Computed values

orthorhombic C4Ge2Sn3V3 [Pmm2] by PBEsol => average DOS within approximately ±0.4 eV of the Fermi level 0.658 states/eV per atom
orthorhombic Ge2Ni [Cmce] by SCAN => average DOS within approximately ±0.4 eV of the Fermi level 0.357 states/eV per atom